Calculated properties

crystal	symmetry	system	method	remark	magnetic moment per atom [μ_B/atom]
Y3GaC	Pm-3m	-	DFT-LDA	-	0.00
CdFeF5	C2/c	-	r2SCAN+U	-	0.00
Pa2VO6	Pnnm	-	r2SCAN meta-GGA	-	0.33
SrVF6	R-3m	under biaxial strain of -1% in the (11-20) plane	revTPSS	-	0.12
Nd2N	R-3m	-	rev-vdW-DF2	4f moments left out; the magnetic order is undecided	0.23
Mg4ZrPd5	P4/mmm	-	r2SCAN meta-GGA	-	0.00
Li3NiIn2O6	C2/m	-	r2SCAN+U	-	0.00
LaMgCoGa2	P4/mmm	-	r2SCAN meta-GGA	-	0.00
Sr3ScCrO6	R-3c	-	r2SCAN meta-GGA	-	0.00
Fe13Si3	Pm-3m	-	r2SCAN meta-GGA	-	1.95
MoP2S2	P3m1	-	HSE06+D3	-	0.00
NiGaAtO6	P-31c	-	r2SCAN+U	-	0.00
PrNb2Ir2	I4/mmm	-	GGA-PBEsol	4f moments left out	0.00
Pt3ZnB	Cmcm	-	r2SCAN meta-GGA	-	0.00
MgHfPt2Sb2	P-4m2	-	r2SCAN+rVV10	-	0.00
Na2CrSnBr6	P1	-	r2SCAN+U+rVV10	-	0.00
CaCr2Al9	P6/mmm	-	r2SCAN meta-GGA	-	0.00
La12Fe6Bi	Im-3	-	r2SCAN meta-GGA	-	0.13
Tl2CaCdF6	Pmma	-	r2SCAN+rVV10	-	0.00
stannite Cu2HgSnSe4	-	-	r2SCAN meta-GGA	-	0.00
Ca3Cr3(PO4)4	P-1	-	r2SCAN+U	-	0.15
MgFe4Al	F-43m	-	r2SCAN meta-GGA	-	1.61
Ga5As3Te2Se	Pmm2	-	r2SCAN+rVV10	-	0.00
Mg2InSbTe2	P6_3mc	-	r2SCAN+rVV10	-	0.00
BiCuTeSe	R3m	-	HSE06 hybrid DFT	-	0.00
HfZr2Pd	Cmcm	-	GGA-PBEsol	-	0.00
Ag4MgCdGe2Te8	P-4	-	r2SCAN meta-GGA	-	0.00
CrAl4	I4/m	(001) surface, 10.3 Å film	DFT-LDA	doubtful	0.04
Li3PrSb2	P-3m1	-	MS-B86bl	-	0.34
CuMn2InS4	I-42m	on the lattice of CuMn2InSe4	PBEsol+U	-	0.00
Tl2MoF5	C2/c	-	r2SCAN+U	-	0.00
Sc2SnTe	R-3m	-	r2SCAN meta-GGA	-	0.00